r²SCAN gives Li2NbO3 (space group Immm) a bulk modulus B of 149 GPa.
r²SCAN+rVV10 with HSE06 band edges gives the S vacancy (VS) in Ag3TaS4 (silver tantalum sulfide) (space group P-43m, no. 215) an acceptor ionization energy (−/0) of 2.56 eV and a charge-state transition level (−/0) under the CBM of 0.22 eV.